DFT results

r2SCAN+U gives tetragonal Ba1 O6 Ti4 [P4/mmm, No. 123] a unit cell volume (Z = 1) of 134.2 Å³ and a volume per atom of 12.20 Å³.
r2SCAN+D3(BJ) predicts that rhombohedral Nb3 S8 Ta1 [R3m, No. 160] has a unit cell volume (hexagonal axes) of 701.2 Å³ and a number of formula units Z of 3.
GGA-PBEsol gives monoclinic Al6 Ni1 Ti1 [C2/m, No. 12] a unit cell volume (16 atoms) of 237.4 Å³ and a volume per atom of 14.84 Å³.
r²SCAN gives orthorhombic YFeO3 [Pnma] a unit cell volume of 224.4 Å³, a number of atoms in the cell of 20 and a volume per atom of 11.22 Å³.
PET-OMAD-S (machine-learned potential) predicts that tetragonal Ca4 Mg1 [I4/m, No. 87] has a unit cell volume of 364.3 Å³ and a number of atoms in the cell of 10.
HSEsol predicts that Ti3Zn2In [P4/mmm] has a unit cell volume (Z = 1) of 96.25 Å³.
r²SCAN predicts that Ti6PdIn [Pm-3] has a unit cell volume of 136.1 Å³ and a number of atoms in the cell of 8.
LDA gives tetragonal Hf1 La1 Mg6 [P4/mmm, No. 123] a unit cell volume of 180.9 Å³ and a number of formula units Z of 1.
PW91 gives CO2 [P6222] a unit cell volume of 74.90 Å³ and a number of formula units Z of 3.
LDA gives hexagonal RuI3 (ruthenium(III) iodide) [P63/mcm, No. 193] a unit cell volume of 239.1 Å³, a number of formula units Z of 2 and a volume per atom of 29.89 Å³.
r²SCAN predicts that cubic Ag1 Cs2 F6 Pb1 [Fm-3m, No. 225] has a unit cell volume (Z = 4) of 782.8 Å³.
GGA-PBEsol predicts that monoclinic O4 Ru1 Tl4 [C2/m, No. 12] has a unit cell volume (Z = 2) of 343.0 Å³.
LDA predicts that LiZnP [F-43m] has a unit cell volume (12 atoms) of 176.6 Å³ and a volume per atom of 14.72 Å³.
GGA-PBEsol gives mullite-type Bi2Al4O9 a unit cell volume (30 atoms) of 357.9 Å³.
PET-OMat-S (machine-learned potential) gives Cs2KCo3Se6 [C2/m] a unit cell volume (Z = 2) of 565.4 Å³.
GGA-PBEsol gives zincblende zinc(II) sulfide a unit cell volume of 153.7 Å³ and a number of atoms in the cell of 8.
r²SCAN gives hexagonal Ba1 Ga5 [P6/mmm, No. 191] a unit cell volume (6 atoms) of 134.5 Å³ and a volume per atom of 22.42 Å³.
PBEsol0 gives Zn2SnGeAs4 [I-4] a unit cell volume of 373.2 Å³ and a number of atoms in the cell of 16.
GGA-PBE gives tetragonal Ag2CdI4 (silver cadmium iodide) [I-4, No. 82] a unit cell volume (Z = 2) of 558.9 Å³.
PET-OMAD-S (machine-learned potential) gives 3C-silicon carbide a unit cell volume of 82.76 Å³, a number of formula units Z of 4 and a volume per atom of 10.35 Å³.
r²SCAN gives orthorhombic Ge1 Sc1 Ta6 [Pmma, No. 51] a unit cell volume of 588.5 Å³, a number of atoms in the cell of 32 and a volume per atom of 18.39 Å³.
GGA-PBE predicts that monoclinic B4 Co1 Cr3 Fe1 Mo1 [Pm, No. 6] has a unit cell volume of 92.07 Å³ and a number of formula units Z of 1.
r²SCAN predicts that hexagonal As2 Ni1 Y2 [P63/mmc, No. 194] has a unit cell volume of 206.3 Å³, a number of formula units Z of 2 and a volume per atom of 20.63 Å³.
OFR2 predicts that tetragonal Si1 Ti1 Y1 [P4/nmm, No. 129] has a unit cell volume of 121.1 Å³ and a number of formula units Z of 2.
LDA predicts that beta-quartz silicon dioxide has a unit cell volume of 120.8 Å³, a number of formula units Z of 3 and a volume per atom of 13.43 Å³.
PET-MAD-S 1.6+D3(BJ) (machine-learned potential) predicts that triclinic Mo1 S4 Se4 W3 [P1, No. 1] has a unit cell volume (12 atoms) of 231.1 Å³.
LDA gives NbMo3 [P4/mmm] a unit cell volume (4 atoms) of 62.19 Å³.
GGA-PBE predicts that L12 PdCu3 [Pm-3m] has a unit cell volume (Z = 1) of 51.06 Å³.
GGA-PBE gives tetragonal Co1 Mo2 Ru1 [P4/mmm, No. 123] a unit cell volume of 55.76 Å³ and a number of atoms in the cell of 4.
PBE+D3(BJ) predicts that monoclinic Pd1 S6 W1 Zr1 [Cm, No. 8] has a unit cell volume (18 atoms) of 332.8 Å³ and a volume per atom of 18.49 Å³.
BEEF-vdW predicts that rhombohedral Ge1 Rh3 Y2 [R-3m, No. 166] has a unit cell volume (hexagonal axes, 18 atoms) of 327.1 Å³.
GGA-PBEsol gives hexagonal H1 Se1 Y1 [P63/mmc, No. 194] a unit cell volume (6 atoms) of 96.31 Å³.